- hexagonal YSi₂: PET-MAD-S 1.6 (machine-learned potential) volume of the conventional unit cell 57.55 Å³, number of atoms in the cell 3
- Hg₄Mg₃Se₂Te₅ (space group No. 160): SOGGA volume of the conventional unit cell (hexagonal axes) 1337 Å³, number of atoms in the cell 42, volume per atom 31.84 Å³
- cubic BaPbO3 (space group Pm-3m): r²SCAN volume of the conventional unit cell (Z = 1) 79.20 Å³, volume per atom 15.84 Å³
- PuVO₃ (space group No. 62): r2SCAN+U volume of the conventional unit cell 235.8 Å³, number of atoms in the cell 20
- PbZnS₂ (space group No. 156): PBEsol volume of the conventional unit cell 101.8 Å³, number of formula units Z 1, volume per atom 25.45 Å³
- ScSeS (space group No. 4): r²SCAN volume of the conventional unit cell 125.2 Å³, number of formula units Z 2
- Sc₂LaAlO₆ (space group No. 146): MACE-MPA-0 (machine-learned potential) volume of the conventional unit cell (hexagonal axes, Z = 3) 367.3 Å³
- Nb₄WCr₃N₄ (space group No. 38): r²SCAN volume of the conventional unit cell 274.9 Å³, number of formula units Z 2
- TlSe (space group R-3m): r2SCAN+rVV10 volume of the conventional unit cell (hexagonal axes, Z = 6) 373.1 Å³
- PuTl₃ (space group No. 221): r²SCAN volume of the conventional unit cell (Z = 1) 108.6 Å³
- HfTiBS (space group No. 164): MACE-MPA-0 (machine-learned potential) volume of the conventional unit cell (8 atoms) 117.3 Å³
- InGa₃Al₂As₆ (space group No. 25): LDA volume of the conventional unit cell (Z = 1) 276.9 Å³